Compound & Symmetry & Method & Result & measured \\
\hline
Ni$_3$NbMg$_2$Sb$_3$ & Imm2 & r²SCAN & density 6.98 g/cm³; energy above competing phases -96 meV/atom; cohesive energy 3.99 eV/atom & - \\
V$_2$NaKO$_6$ & C2 & r²SCAN+U & density 2.80 g/cm³ & - \\
SnSe$_2$ & I$\bar{4}$2d & r²SCAN+rVV10 & density 5.03 g/cm³; cohesive energy 3.33 eV/atom & SnSe2 (P-3m1): cohesive energy 3.03 eV per atom (heats of formation); SnSe2 (trigonal, P-3m1): density 6.01 g/cm³ \\
NbRbSeS$_2$ & Cc & r²SCAN+rVV10 & density 3.95 g/cm³; cohesive energy 4.52 eV/atom & - \\
RuFeMnSi & F$\bar{4}$3m & r²SCAN+rVV10 & density 8.40 g/cm³; energy above competing phases 61 meV/atom; cohesive energy 5.34 eV/atom; states at Fermi level 0.55 per eV per atom & - \\
CuCr2Se4 & P-3m1 & r²SCAN & density 5.75 g/cm³; energy above competing phases 111 meV/atom; cohesive energy 3.60 eV/atom; states at Fermi level 0.60 per eV per atom & CuCr2Se4 (spinel, Fd-3m): density 5.818 g/cm³ (ceramic, X-ray density) \\
zinc-blende CdSe & F-43m & r²SCAN+rVV10 & density 5.59 g/cm³; cohesive energy 2.74 eV/atom & density 5.74 g/cm³ (zincblende, 300 K); CdSe (P63mc): cohesive energy 2.46 eV per atom (Born-Haber cycle) \\
B2 IrAl & Pm-3m & PBE & density 13.27 g/cm³; cohesive energy 6.31 eV/atom; states at Fermi level 0.21 per eV per atom & density 13.709 g/cm³ (X-ray) \\
Tl2BeSe4 & I-42m & r²SCAN+rVV10 & density 6.63 g/cm³; energy above competing phases 175 meV/atom; cohesive energy 3.08 eV/atom & - \\
Li2CrV3O8 & C2/m & r²SCAN+U & density 4.07 g/cm³; energy above competing phases 21 meV/atom & - \\
Li2Fe2(PO4)(P2O7) & P1 & r²SCAN+U & density 3.33 g/cm³; energy above competing phases 55 meV/atom & - \\
AgLiRb$_2$Po$_2$ & P$\bar{4}$m2 & r²SCAN+rVV10 & density 5.69 g/cm³; energy above competing phases 5 meV/atom; cohesive energy 2.73 eV/atom & - \\
LaOBr$_3$ & P2$_1$ & r²SCAN+rVV10 & density 5.11 g/cm³; energy above competing phases 23 meV/atom; cohesive energy 4.28 eV/atom & - \\
tetragonal spinel Mn$_2$MgO$_4$ & - & r²SCAN+U+rVV10 & density 4.34 g/cm³; energy above competing phases -4 meV/atom & - \\
NiTiO$_5$P & C2/c & r²SCAN+U & density 4.02 g/cm³ & - \\
Cs3Pt2Ge2Br & F-43m & r²SCAN+rVV10 & density 4.15 g/cm³; cohesive energy 3.60 eV/atom & - \\
VO(AsO4) & C2/m & r²SCAN+rVV10 & density 3.66 g/cm³; cohesive energy 5.04 eV/atom & - \\
MnNiO$_3$ & P6$_3$22 & r²SCAN & density 5.51 g/cm³; energy above competing phases 149 meV/atom; cohesive energy 4.88 eV/atom & - \\
BiTlTe$_2$ & R$\bar{3}$m & PBEsol & density 8.219 g/cm³; mean distance to the nearest neighbour 3.189 Å; lattice constant a 4.501 Å; lattice constant c 23.10 Å; mean distance from the Te site to its 6 nearest neighbours 3.236 Å & density 8.06 g/cm³ (rhombohedral, experimental density), a = 4.509, c = 23.13 Å (F5_1) \\
dolomite-type MgCd(CO3)2 & R-3 & r²SCAN & density 4.14 g/cm³; cohesive energy 5.37 eV/atom & - \\
PbNa$_2$Cs$_6$ & Fm$\bar{3}$m & r²SCAN+rVV10 & density 2.37 g/cm³; cohesive energy 1.11 eV/atom & - \\
BaNiO2 & Cmcm & r²SCAN+U & density 6.03 g/cm³; energy above competing phases 22 meV/atom & - \\
Co$_3$YSi$_2$ & P6/mmm & r²SCAN & density 6.67 g/cm³; energy above competing phases 46 meV/atom; cohesive energy 5.19 eV/atom; states at Fermi level 0.40 per eV per atom & - \\
VNaBr$_3$ & R32 & r²SCAN+rVV10 & density 3.99 g/cm³; energy above competing phases 45 meV/atom; cohesive energy 3.55 eV/atom & - \\
SmSI & R-3m & vdW-DF-cx & density 5.32 g/cm³; energy above competing phases 19 meV/atom & density 5.25 g/cm³ (rhombohedral, direct density measurement) \\
Sc2TiBe3Si3 & P-62m & r²SCAN & density 3.24 g/cm³; cohesive energy 4.82 eV/atom; states at Fermi level 0.36 per eV per atom & - \\
Mn$_4$LaKAs$_4$ & P4/mmm & r²SCAN & density 5.25 g/cm³; energy above competing phases 8 meV/atom; cohesive energy 3.73 eV/atom; states at Fermi level 0.14 per eV per atom & - \\
Ca$_2$CN$_2$Te & C2/m & r²SCAN+rVV10 & density 3.39 g/cm³; energy above competing phases 41 meV/atom; cohesive energy 5.34 eV/atom & - \\
Ca3IrPt2Sn3 & P-62m & r²SCAN & density 8.93 g/cm³; cohesive energy 4.70 eV/atom; states at Fermi level 0.405 per eV per atom & - \\
Na2SiSe3 & Ama2 & r²SCAN & density 3.31 g/cm³; cohesive energy 3.28 eV/atom & - \\
Cs$_2$Te & Pnma & r²SCAN+rVV10 & density 4.49 g/cm³; energy above competing phases -163 meV/atom; cohesive energy 2.61 eV/atom & density 4.3 g/cm³ (pycnometric) \\
AgBI$_4$ & Aea2 & r²SCAN+rVV10 & density 4.86 g/cm³ & - \\